Simulation summary

crystal	space group	system	functional	remark	result
D022 TaPd3	I4/mmm	+2.4% uniaxial strain along [100]	DFT (PBEsol)	-	computed E_gap 0.00 eV
Cu2SiS3	Cmc21	Cu on Si's site	DD-RSH-CAM	-	ε(2-/3-) − Ev 2.82 eV; Ec − ε(2-/3-) 0.19 eV
Ni₃Al	No. 65	-	DFT-LDA	doubtful	avg. Fermi velocity vF 2.366 10⁵ m/s
Cd4TeS3	R3m	-	r²SCAN+rVV10 shifted to the HSE06 gap	-	static index of refraction (electronic only) 2.49; optical dielectric constant 6.18; refractive index n (λ = 589 nm) 2.63; optical birefringence (λ → ∞) 0.033; birefringence value (Δn) at λ = 589 nm 0.106; optical absorption edge at 1 μm⁻¹ (direct transitions only) 0.70 eV
MgRu₂Sn₂	No. 127	-	r2SCAN meta-GGA	-	magnitude of CQ(Ru) 26.2 MHz; frequency of the uppermost Ru NQR line 7.32 MHz; Vzz(Sn) -10.8 ×10²¹ V/m²; EFG asymmetry parameter η at the Sn site 0.24
WCoPt₂	No. 139	-	r2SCAN meta-GGA	-	⟨q_Bader⟩(W) 1.13 e; ⟨q_Bader⟩(Co) 0.30 e; ⟨q_Bader⟩(Pt) -0.72 e
CsVWO₆	No. 46	-	HSE06 hybrid DFT	-	volume per atom 14.8 Å3/atom
Ba₂Mn₂O₅	No. 5	-	r2SCAN meta-GGA	-	compression modulus 107 GPa
SrLaGaO₄	No. 107	v_O, site 4b at 0 0.5 0.15, in the growth that favours it most	r²SCAN with HSE06 band edges	further charges may be stable	formation energy for EF in the middle of the band gap -0.18 eV
NbW₅	No. 65	-	r2SCAN meta-GGA	-	absorptive part ε2 of the complex permittivity for 633 nm light 25
KYGa₂I₆	No. 146	-	r²SCAN+rVV10	-	⟨q_Bader⟩(K) 0.84 e; ⟨q_Bader⟩(Y) 1.97 e; ⟨q_Bader⟩(Ga) 0.56 e; ⟨q_Bader⟩(I) -0.66 e
TaPd₅Si	No. 123	-	DFT (PBEsol)	-	compression modulus 211 GPa
Ta₂Mo₂O₁₁	No. 166	-	GW (G₀W₀@r²SCAN)	-	computed E_gap 4.56 eV
Y₃InO₆	No. 148	N_O, site 18f at 0.03 0.21 0.4	r²SCAN with HSE06 band edges	-	number of unpaired electrons per defect of charge +2 1; number of unpaired electrons per defect of charge 0 1; number of unpaired electrons per defect of charge -1 0.00
La₅Co₅Ga	No. 63	-	r2SCAN meta-GGA	-	Vzz(Ga) 9.43 ×10²¹ V/m²; EFG asymmetry parameter η at the Ga site 0.98; magnitude of CQ(Ga) 39.0 MHz; frequency of the uppermost Ga NQR line 22.4 MHz
BaSnSe₂F	No. 129	-	r²SCAN+rVV10	-	ωp 2.73 eV; root-mean-square Fermi velocity 4.92 ×10⁵ m/s; ρ0λ product 33.8 ×10⁻¹⁶ Ω m²; ħω_p,min 0.09 eV; Drude plasma energy (maximum over directions) 3.34 eV; resistivity–mean free path product along the best axis 22.5 ×10⁻¹⁶ Ω m²